cubic SrNaP in F-43m, cubic; PET-MAD-S 1.6 (machine-learned potential); conventional cell volume 348.6 Å³; number of atoms in the cell 12
cubic MnUBa2S6 in Fm-3m, cubic; DFT-r2SCAN; volume of the unit cell (40 atoms) 1001 Å³
trigonal AlScP in P3m1, trigonal; r2SCAN+rVV10; unit cell volume 126.5 Å³; number of formula units Z 2; volume per atom 21.09 Å³
tetragonal ordered Hf0.5Zr0.5S2 in P-4m2, tetragonal; PET-MAD-S 1.6 (machine-learned potential); cell volume (6 atoms) 125.3 Å³
Sc4As3Se in Cmmm; DFT-HSE06; unit cell volume 325.3 Å³; number of formula units Z 2
MgScZr2 in P4mm; MS0; cell volume V 93.45 Å³; number of atoms in the cell 4
FeTlAs in P4/mmm; DFT-r2SCAN; cell volume 267.4 Å³; number of formula units Z 4
tetragonal BiTaO4 (bismuth tantalate) in I41/a, tetragonal; SevenNet-0 (machine-learned potential); unit cell volume (Z = 4) 329.0 Å³
ZrMoN2 in P31m; PET-OMat-S+D3(BJ) (machine-learned potential); volume of the unit cell 138.3 Å³; number of formula units Z 3
ScMg3B8 in P6/mmm; DFT-r2SCAN; unit cell volume 116.4 Å³; number of atoms in the cell 12
SiSn in C2/c; DFT-r2SCAN; unit cell volume (16 atoms) 428.5 Å³
α″-cadmium arsenide; r2SCAN+rVV10; unit cell volume 1022 Å³; number of atoms in the cell 40; volume per atom 25.56 Å³
MgFeRu4Sb2 in I41/amd; r2SCAN+rVV10; cell volume V 474.9 Å³; number of formula units Z 4; volume per atom 14.84 Å³
trigonal ordered ZnS0.5Se0.5 in P3m1, trigonal; DFT-PBEsol; volume of the conventional unit cell (4 atoms) 83.23 Å³; volume per atom 20.81 Å³
trigonal ordered Cs0.5Rb0.5KPt in P-3m1, trigonal; r2SCAN+rVV10; cell volume V 187.7 Å³; number of atoms in the cell 6
tetragonal Pd4Fe5 in I4/mmm, tetragonal; DFT-r2SCAN; unit cell volume 244.8 Å³; number of formula units Z 2